Crystal  Method  Valence band discontinuity ΔE<sub>v</sub> (positive if higher in Cs<sub>2</sub>HgO<sub>2</sub>) [eV]
I4/mmm Cs2HgO2(110) on Cmc21 Bi2GeO5(100)  r2SCAN+rVV10 with HSE06 band edges  0.50